{"compound": "rhombohedral KSmS₂(101̄4)/monoclinic SrBi₂O₄(100)", "method": "r2SCAN+rVV10", "work of separation [J m-2]": 0.38, "shortest nearest-neighbour distance across the interface [angstrom]": 2.40, "interface dipole potential step ΔV [eV]": 0.49}